Computed values

formula, space group, system, theory, remark, result
AgCa₂N, R3m, -, DFT (r2SCAN), -, reflectance trough wavelength 400 nm; R at the reflectance dip 34 %
rutile lead dioxide, -, +1.2% biaxial strain in the (100) plane, vdW-DF3-opt1, -, E(ε) − E(0) 0.577 meV/atom; direction-averaged in-plane stress σip (positive for tension) 1.674 GPa
MgMo₂O₄, Fd3̄m, -, hybrid DFT (HSE06), -, maximum absolute local magnetic moment on Mo (atomic-sphere integration) 1.67 Bohr magnetons
As₂Ba₂O₂Zn₃, I4/mmm, -, DFT (r2SCAN), -, hole–LO-phonon Fröhlich coupling αh 1.18; polaron binding energy Ep (holes) 36 meV; effective mass of the hole polaron 0.53 m_e; average energy of the polar longitudinal-optic modes 31 meV
GaPtSc, Pnma, -, DFT (r2SCAN), -, density ρ 9.93 g/cc; energy above the convex hull of competing phases -67 meV/atom; E_coh 5.33 eV per atom; N(EF) 0.43 per eV per atom
As₆Ga₅In₂Sb, Cm, "neutral interstitial H (Hᵢ), 42-atom cell", hybrid DFT (HSE06), doubtful, net magnetic moment of the simulation cell (spin only) 0.500 Bohr magnetons; maximum spin magnetic moment on a single atom 0.022 Bohr magnetons
CdMgSSe, P3m1, "+3% biaxial strain in the (0001) plane, other dimensions held", AM05, -, E(ε) − E(0) 16.02 meV/atom; direction-averaged in-plane stress σip (positive for tension) 3.154 GPa
F₂IK, R3̄m, -, DFT (r2SCAN), -, electron effective mass 0.88 m_e
NiIrSi, F-43m, -, DFT-PBEsol, -, line resistivity at 8 nm linewidth and 300 K (square cross-section) 14.8 micro-ohm cm
4H-lead iodide, -, "sheet, 2 layers", HSE06@PBE, -, surface ionization potential 6.75 eV
Ba₂OSb₂Zn₂, P6₃/mmc, -, r²SCAN + spin-orbit coupling, "The undoped crystal's own electrons and holes change the coefficient by 10 μV/K or more up to 10¹⁹ per cm³ at 900 K, and the second set's often at heavier doping and lower temperature too. Those values hang on the gap, and on giving electrons and holes the same relaxation time. r2SCAN usually makes a gap too narrow. HSE06 gives these bands a gap of 0.85 eV", ni at 600 K 5e+16 cm^-3; ni at 900 K 8.7e+17 cm^-3
CaPd₂Si₂, P4/nmm, -, DFT (r2SCAN), -, absorption cross section per unit volume of a small sphere in water from 400 to 700 nm 35 μm²/μm³; absorption cross section per unit volume of a small sphere in water from 700 to 1350 nm 4.2 μm²/μm³
Au₂F₈Sr, I422, -, DFT (r2SCAN), -, electric field gradient (EFG) Vzz at strontium nuclei 1.13 ×10²¹ V/m²; asymmetry parameter of the electric field gradient at Sr 0.00; magnitude of the Sr quadrupole coupling constant 8.36 MHz; frequency of the uppermost Sr NQR line 1.39 MHz; electric field gradient (EFG) Vzz at fluorine nuclei 21.9 ×10²¹ V/m²; asymmetry parameter of the electric field gradient at F 0.05
aluminum, -, "(10-11) film, about 11 Å thick, with In for the outermost Al", WC, -, WF 3.77 eV
"aluminum-nitrogen-oxygen glass (42.9 at.% Al, 14.3 at.% N and 42.9 at.% O)", -, -, r²SCAN+rVV10, a learned potential made the glass, Cahill–Pohl κ_min at 300 K 1.5 W/m·K; high-temperature amorphous limit of thermal conductivity (Cahill–Pohl) 2.1 W/m·K; longitudinal elastic wave speed 8.65 km/s; S-wave velocity 4.87 km/s
lanthanum aluminate, P2₁/c, -, DFT (r2SCAN), -, mean net atomic charge of La from Bader analysis 2.19 e; mean net atomic charge of Al from Bader analysis 2.56 e; mean net atomic charge of O from Bader analysis -1.58 e
GeNi₃S₄, Fmm2, -, r²SCAN-L, -, DOS within ~0.4 eV of EF 0.820 states/eV per atom
CuNbS₂, P6₃/mmc, -, DFT (r2SCAN), -, mean net atomic charge of Cu from Bader analysis 0.41 e; mean net atomic charge of Nb from Bader analysis 1.52 e; mean net atomic charge of S from Bader analysis -0.97 e
AgTaNbS4, P3m1, -, r²SCAN+rVV10, -, resistivity–mean free path product along the worst axis 657 ×10⁻¹⁶ Ω m²
CuTiZr, I4mm, -, DFT (r2SCAN), -, zirconium 4d occupation number per atom 3.3; band center ε_4d − EF of occupied Zr states -1.66 eV; titanium 3d occupation number per atom 2.9; band center ε_3d − EF of occupied Ti states -1.55 eV; copper 3d occupation number per atom 9.6; band center ε_3d − EF of occupied Cu states -3.61 eV
HoPS, Pnma, -, DFT (r2SCAN), -, formation energy -1.81 eV per atom
Cl₈Cs₃KMn₂, P3̄m1, -, r²SCAN+U+rVV10, -, electric field gradient (EFG) Vzz at potassium nuclei -1.63 ×10²¹ V/m²; asymmetry parameter of the electric field gradient at K 0.00; magnitude of the K quadrupole coupling constant 2.38 MHz; frequency of the uppermost K NQR line 1.19 MHz; electric field gradient (EFG) Vzz at manganese nuclei -3.58 ×10²¹ V/m²; asymmetry parameter of the electric field gradient at Mn 0.00
MoPt2, Immm, -1.6% biaxial strain in the (100) plane, hybrid DFT (HSE06), -, softest optical mode frequency at q = 0 (negative if unstable) 118.6 cm^-1
La5Sb4As, Immm, -, DFT-PBEsol, -, atomic volume 32.5 Å³ per atom